1. orthorhombic lanthanum yttriate(100) [Pnma]: r2SCAN surface energy 1.11 J/m²
2. ZrGe2O6(11-22) [P-31m]: r2SCAN+rVV10 surface energy 1.71 J/m²
3. P4O3S6(010) [P2_1/m]: r2SCAN+D4 surface energy 0.11 J/m²
4. BP (boron monophosphide) [R3m], (10-11) facet: r2SCAN+rVV10 (remark: may be polar) surface energy 2.22 J/m²
5. GeI2Br2(001) [C2/c]: r2SCAN+rVV10 surface energy 0.10 J/m²
6. Ag2PbHgSe2S2(110) [C2]: r2SCAN+rVV10 surface energy 0.38 J/m²
7. Cu2ZnGeTeS3 [P1], (101) surface: r2SCAN+rVV10 surface energy 0.65 J/m²
8. Ba5Cd2Sb4O2(010) [C2/m], Ba5Cd2Sb4O2-terminated, with Ba5Cd2Sb4O2 beneath: r2SCAN+rVV10 surface energy 0.72 J/m²